Computed values

* Mg2HfIr2Ag (P4/mmm): PBEsol square-wire resistivity ρ (w = 8 nm, T = 300 K, SOC included) 12.1 uOhm cm